formula; symmetry; method; DOS at EF [per eV per atom]
hexagonal CaNi2Ir3; P6/mmm, hexagonal; r²SCAN; 0.88
tetragonal RbBaAg2Te4; I4mm, tetragonal; r2SCAN+rVV10; 0.25
orthorhombic Mo2CoPt; Pmmm, orthorhombic; r²SCAN; 0.47
monoclinic Mg13Rh; C2/m, monoclinic; r²SCAN; 0.30
Hf3GeP2; Immm; r²SCAN; 0.34
rhombohedral MgAg2Ga2; R-3m, rhombohedral; r²SCAN; 0.27
Hf4TiRu5; P4/mmm; r²SCAN; 0.19
orthorhombic LaPt2Si; Cmcm, orthorhombic; r²SCAN; 0.57
monoclinic Cu2GaTe2Se; Cc, monoclinic; r2SCAN+rVV10; 0.42
Er8CoGa3; P63mc; r²SCAN; 0.049
monoclinic CuAu3Zn; C2/c, monoclinic; r²SCAN; 0.26
orthorhombic NiRh5Zn6; Immm, orthorhombic; r²SCAN; 0.44
YNiRh2B; P4/mmm; r²SCAN; 0.053
trigonal Ti3Se2S4; P3m1, trigonal; r2SCAN+rVV10; 0.12
orthorhombic TaWTe4; Pmn21, orthorhombic; r2SCAN+rVV10; 0.37
LaC2; C2/c; r²SCAN; 0.28